Simulation summary

formula	space group	functional	reflectance (450 nm) [%]	reflectance (550 nm) [%]	reflectance (633 nm) [%]	reflectance (650 nm) [%]
CaNb3S6	No. 182	DFT (r2SCAN)	39	35	31	30
ordered In2.5Ga0.5Bi	No. 55	r2SCAN+rVV10	84	84	83	83
GaHf5Ru6	No. 71	DFT (r2SCAN)	46	49	50	50
NbNiZr	No. 11	DFT (r2SCAN)	56	60	63	63
Ba3CdO9Te2	No. 164	DFT (r2SCAN)	10	9	12	16
Ni3Sb	No. 221	DFT (r2SCAN)	45	57	64	65
C2Hf8N3	No. 12	DFT (r2SCAN)	38	45	48	48
Pt5Sc6Sn	No. 10	DFT (r2SCAN)	28	40	53	55
CuMg14Y	No. 187	DFT (r2SCAN)	77	80	82	82
AcCuLaS4	No. 11	DFT (r2SCAN)	23	22	20	21
AlScSi2	No. 119	DFT (r2SCAN)	66	61	64	64
BaIn2Mg3	No. 194	DFT (r2SCAN)	57	61	64	65
CaSn2	Cmmm	DFT (r2SCAN)	70	73	75	75
ordered LaRh2Ga1.5Al0.5	No. 115	DFT (r2SCAN)	55	56	51	51
Au5Si	No. 1	DFT (r2SCAN)	56	64	65	65
AuBaGaGe2	No. 119	DFT (r2SCAN)	55	58	56	56